First-principles data

DFT (r2SCAN) predicts that Si in dilute solid solution in TiW7 (P4/mmm, no. 123) (remark: it replaces W) has a heat of solution at saturation of 1.97 eV and a change of volume of -2.3 Å³ per solute atom.